First-principles data

Calculations on GaAl2N3 [#8] with HSE06+D3 yield an energy of formation of -1.28 eV per atom. Calculations on Cl_{O} in t-ZrO2 with r2SCAN with HSE06 band edges (remark: further charges may be stable) yield a unpaired electrons (charge +1) of 0.00 and a unpaired electrons (charge 0) of 1. With hybrid DFT (HSE06), we obtain for Mg2Ni2RhO6 [#12] a sizes of the largest moments within atomic spheres (Ni) of 1.67 μB and a sizes of the largest moments within atomic spheres (Rh) of 0.61 μB. With DFT (r2SCAN), we obtain for Ti3Co2Pt [#123] a wavelength (dip in reflectance) of 720 nm and a reflectance (dip in reflectance) of 43 %. With r2SCAN+rVV10 with HSE06 band edges, we obtain for Al_{Cu} in chalcopyrite CuAlTe2 (remark: further charges may be stable) a zero phonon line (hole capture at charge +1) of 1.40 eV and a relaxation energy (hole capture at charge +1) of 1.21 eV. With DFT (r2SCAN), we obtain for Al3AsSb2 [#115] (remark: without LO-TO splitting) a top optical phonon of 357 cm⁻¹. With r2SCAN+U+rVV10 shifted to the HSE06 gap, we obtain for FeUI6 [C2/m] a refractive index at 589 nm (at 22° from b) of 2.15, a refractive index at 589 nm (at 23° from a) of 2.16 and a refractive index at 589 nm (nearly perpendicular to the ab plane) of 2.31. With HSE06 + spin-orbit coupling, we obtain for the interface of ZnMgS (18.75% Zn) with MgSSe (12.5% Se), (110) orientation, at the in-plane lattice constant of ZnSe an electron barrier from the first layer into the second of 0.160 eV, a hole barrier from the first layer into the second of -0.044 eV, a calculated first layer's gap of 4.116 eV and a calculated second layer's gap of 4.232 eV. Calculations on a-ZnO-SnO2-Al2O3 (molar ratio 62.5:33.3:4.2) with r2SCAN+rVV10 (remark: a learned potential made the glass) yield a mean Born charge (Al) of 2.79 e, a mean Born charge (O) of -2.03 e, a mean Born charge (Sn) of 3.95 e and a mean Born charge (Zn) of 2.14 e. Calculations on Rb2NaGaAs2 [#72] with r2SCAN+rVV10 yield a volume of 28.6 Å³ per atom. Calculations on PrMnGeO5 [#2] (at 300 K) with r2SCAN+U yield a frequency below which heat is carried (50%) of 54 cm-1 and a frequency below which heat is carried (90%) of 197 cm-1. Calculations on Er2Ni21B6 [#225] with DFT (r2SCAN) yield an energy of formation of -0.34 eV per atom. Calculations on Sr2MnHfO6 [I4/m] with r2SCAN+U yield a calculated least direct gap of 2.31 eV and a calculated band gap with spin-orbit coupling of 2.30 eV. With DFT (r2SCAN), we obtain for V4WMo3 [#47] an interband ε2 (3 eV) of 22 and an interband ε2 (5 eV) of 18. Calculations on LiZnAsO4 [R3] with DFT (r2SCAN) yield an energy above hull of 0.0 meV/atom, a cohesive energy of 4.24 eV/atom and a density of 3.94 g/cm³. With r2SCAN shifted to the HSE06 gap, we obtain for Ag4TeO5 [C2/c] a refractive index at 589 nm (along b) of 2.43, a refractive index at 589 nm (nearly perpendicular to the ab plane) of 2.41 and a refractive index at 589 nm (at 3° from a) of 2.47.